{"compound": "RbMnOSe", "space_group": "Pmmn", "method": "r²SCAN", "energy above hull [meV/atom]": 176, "cohesive energy [eV/atom]": 3.75, "states at Fermi level [per eV per atom]": 0.12, "unenhanced Sommerfeld coefficient [mJ/(mol K²)]": 1.08, "density [g/cm³]": 4.35}
{"compound": "EuMg5Bi2Sb2", "space_group": "P-3m1", "method": "r2SCAN+rVV10", "energy above hull [meV/atom]": 0.0, "cohesive energy [eV/atom]": 2.83, "states at Fermi level [per eV per atom]": 0.06, "unenhanced Sommerfeld coefficient [mJ/(mol K²)]": 1.3, "density [g/cm³]": 5.48, "formation energy with spin-orbit coupling [eV/atom]": -0.595}